Simulation summary

r2SCAN+rVV10 run on ZnGaTiN3 in Cc, partner: Ag(001) finished: Wad on Ag(001) (r²SCAN+rVV10) = 1.55 J m-2, Wad/W_coh with Ag(001) (r²SCAN+rVV10) = 0.61, interfacial energy γ with the silver (001) surface calculated using r2SCAN+rVV10 = 1.60 J m-2